r2SCAN with HSE06 band edges gives a S monovacancy in arsenopyrite-type RuSbS a zero-phonon line (ZPL) for hole capture at q = -2 of 0.89 eV, a relaxation energy E_rel (hole capture, initial charge -2) of 0.13 eV, a mean phonon energy Eph for capture of a hole by the -2 charge state of 27 meV and a peak photon energy emitted if hole capture by the -2 charge state is radiative of 0.76 eV. r2SCAN+rVV10 with HSE06 band edges gives interstitial S in 1T-HfS₂ an E_ZPL (electron capture, initial charge +1) of 1.69 eV, a relaxation energy for electron capture in charge state +1 of 1.01 eV, a luminescence peak if a centre of charge +1 captures an electron radiatively of 0.68 eV and a free-to-bound emission linewidth at room temperature (electron capture in charge state +1) of 0.54 eV. r2SCAN with HSE06 band edges gives an O-on-F antisite defect in Rb₂MoO₂F₄ [Ama2] (4b site (0.25, 0.02, 0.46)) (remark: further charges may be stable) an E_ZPL (electron capture, initial charge 0) of 2.85 eV, a relaxation energy for electron capture in charge state 0 of 1.60 eV, a mean phonon energy ħω for electron capture at q = 0 of 63 meV, a HR factor S, lower limit (e⁻ capture, charge state 0) of 25.4, a classical ΔEb for nonradiative electron capture at charge 0 of 0.24 eV and a luminescence peak if a centre of charge 0 captures an electron radiatively of 1.25 eV. r2SCAN+rVV10 with HSE06 band edges gives a Te-on-Hg antisite defect in HgBeTe₂ [I4̄2d] a zero-phonon line (ZPL) for hole capture at q = -1 of 1.33 eV, a relaxation energy E_rel (hole capture, initial charge -1) of 0.58 eV, a mean phonon energy Eph for capture of a hole by the -1 charge state of 12 meV, a Huang–Rhys factor (lower bound) for hole capture in the -1 charge state of 46.5, a classical energy barrier for hole capture by multiphonon emission at charge -1 of 0.25 eV and a peak photon energy emitted if hole capture by the -1 charge state is radiative of 0.76 eV. r2SCAN with HSE06 band edges predicts that P on Se's site in BaB2Se6 [Cmce] (site 16g at 0.21 0.19 0.59) has an E_ZPL (electron capture, initial charge 0) of 1.57 eV, a relaxation energy for electron capture in charge state 0 of 0.60 eV, a mean phonon energy ħω for electron capture at q = 0 of 29 meV, a classical ΔEb for nonradiative electron capture at charge 0 of 0.39 eV, a luminescence peak if a centre of charge 0 captures an electron radiatively of 0.96 eV and a free-to-bound emission linewidth at room temperature (electron capture in charge state 0) of 0.44 eV. r2SCAN with HSE06 band edges gives H at an interstitial site in NdMoO₄Br [P1̄] a zero-phonon line (ZPL) for hole capture at q = 0 of 2.02 eV, a relaxation energy E_rel (hole capture, initial charge 0) of 1.19 eV, a mean phonon energy Eph for capture of a hole by the 0 charge state of 77 meV, a classical energy barrier for hole capture by multiphonon emission at charge 0 of 0.15 eV, a peak photon energy emitted if hole capture by the 0 charge state is radiative of 0.83 eV and an emission FWHM at room temperature for hole capture in charge state 0 of 0.75 eV. r2SCAN+rVV10 with HSE06 band edges predicts that an As-on-S antisite defect in ScAsS₃ [Pnma] (4c lattice site at (0.3, 0.25, 0.21) in reduced coordinates) has a zero-phonon line (ZPL) for hole capture at q = -1 of 1.04 eV, a relaxation energy E_rel (hole capture, initial charge -1) of 0.32 eV, a mean phonon energy Eph for capture of a hole by the -1 charge state of 29 meV, a Huang–Rhys factor (lower bound) for hole capture in the -1 charge state of 11.2, a classical energy barrier for hole capture by multiphonon emission at charge -1 of 0.41 eV and a peak photon energy emitted if hole capture by the -1 charge state is radiative of 0.72 eV. r2SCAN with HSE06 band edges predicts that interstitial S in Sr(SCN)₂ [C2/c] has a zero-phonon line (ZPL) for hole capture at q = -1 of 3.24 eV, a relaxation energy E_rel (hole capture, initial charge -1) of 1.60 eV, a mean phonon energy Eph for capture of a hole by the -1 charge state of 41 meV, a Huang–Rhys factor (lower bound) for hole capture in the -1 charge state of 39.2, a classical energy barrier for hole capture by multiphonon emission at charge -1 of 0.42 eV and a peak photon energy emitted if hole capture by the -1 charge state is radiative of 1.64 eV. r2SCAN with HSE06 band edges predicts that an O monovacancy in CsNO₂ [P3₁21] has an E_ZPL (electron capture, initial charge +1) of 2.65 eV, a relaxation energy for electron capture in charge state +1 of 1.51 eV and a classical ΔEb for nonradiative electron capture at charge +1 of 0.21 eV. r2SCAN with HSE06 band edges gives a Ge monovacancy in Na₂Ga₂GeO₆ [C2/m] (remark: further charges may be stable) an E_ZPL (electron capture, initial charge +1) of 3.74 eV, a mean phonon energy ħω for electron capture at q = +1 of 77 meV and a luminescence peak if a centre of charge +1 captures an electron radiatively of 2.65 eV. r2SCAN with HSE06 band edges predicts that a N atom occupying an O lattice site in Ca₂ZnO₃ [Cmc2₁] (Wyckoff site 4a, x = 0, y = 0.37, z = 0.05) has a zero-phonon line (ZPL) for hole capture at q = -1 of 2.20 eV, a relaxation energy E_rel (hole capture, initial charge -1) of 0.87 eV, a mean phonon energy Eph for capture of a hole by the -1 charge state of 49 meV, a Huang–Rhys factor (lower bound) for hole capture in the -1 charge state of 17.7, a classical energy barrier for hole capture by multiphonon emission at charge -1 of 0.51 eV and a peak photon energy emitted if hole capture by the -1 charge state is radiative of 1.33 eV. r2SCAN with HSE06 band edges predicts that a Sr atom occupying a Cs lattice site in Cs₂HfF₆ [P3̄m1] (remark: further charges may be stable) has a zero-phonon line (ZPL) for hole capture at q = 0 of 7.47 eV, a relaxation energy E_rel (hole capture, initial charge 0) of 1.76 eV, a mean phonon energy Eph for capture of a hole by the 0 charge state of 44 meV, a classical energy barrier for hole capture by multiphonon emission at charge 0 of 4.63 eV, a peak photon energy emitted if hole capture by the 0 charge state is radiative of 5.71 eV and an emission FWHM at room temperature for hole capture in charge state 0 of 0.79 eV.